DFT results

- CuAlS<sub>2</sub> (101)/BaTiF<sub>6</sub> (11-20) heterointerface: r2SCAN+rVV10 with HSE06 band edges band offset VBM(CuAlS<sub>2</sub>) − VBM(BaTiF<sub>6</sub>) 5.36 eV, band offset CBM(CuAlS<sub>2</sub>) − CBM(BaTiF<sub>6</sub>) 1.86 eV
- MnCoRhGe (F-43m): r²SCAN mean Bader basin volume V<sub>Bader</sub> of Mn 10.0 Å³, mean Bader basin volume V<sub>Bader</sub> of Co 11.6 Å³, mean Bader basin volume V<sub>Bader</sub> of Rh 16.3 Å³, mean Bader basin volume V<sub>Bader</sub> of Ge 13.3 Å³
- chalcopyrite zinc tin nitride: PBEsol lowest q = 0 optical phonon frequency ν<sub>opt</sub> (minus sign if imaginary) 136.6 cm⁻¹
- Mg<sub>2</sub>MnVN<sub>4</sub> (Pmn2<sub>1</sub>): r²SCAN density of states at the Fermi energy 0.17 per eV per atom
- Ca<sub>3</sub>SiO (Imma), substitutional fluorine impurity at the oxygen site, defect formation energy minimized over growth conditions: r2SCAN with HSE06 band edges defect formation energy at mid-gap 0.55 eV
- rhombohedral Sr6BiAl(BO3)6 (R-3, #148): GW (G₀W₀@r2SCAN) calculated E<sub>g</sub>^dir 6.77 eV, renormalisation factor Z at the valence-band maximum 0.80, CBM quasiparticle weight Z 0.84, calculated SOC-corrected band gap 5.72 eV, calculated minimum direct band gap with spin-orbit coupling 5.76 eV
- K<sub>2</sub>Au<sub>2</sub>PaTe<sub>4</sub> (C2/m): r2SCAN+rVV10 absolute local spin moment on Pa including SOC 0.94 μ_B
- CuGe<sub>2</sub>As<sub>3</sub> (Imm2): r²SCAN average Cu Bader charge 0.21 e, average Ge Bader charge 0.47 e, average As Bader charge -0.38 e
- Rb<sub>2</sub>PtC<sub>2</sub> (P-3m1), at 300 kelvin: r²SCAN frequency at 50% cumulative lattice thermal conductivity for 100 nm grains 91 cm⁻¹, frequency at 90% cumulative lattice thermal conductivity for 100 nm grains 413 cm⁻¹
- ZrTa<sub>6</sub>W (Pm-3): PBEsol calculated energy band gap 0.00 eV
- SrH<sub>2</sub> (100) covered by CaMg<sub>2</sub>Sb<sub>2</sub> (0001): r2SCAN+rVV10 work of separation (WoS) 0.93 J m⁻², smallest cross-interface atomic separation 1.88 Å, interface dipole potential -0.02 eV
- Ba<sub>3</sub>Sn<sub>2</sub> (P4<sub>3</sub>2<sub>1</sub>2): r²SCAN average volume per atom 40.2 Å^3/atom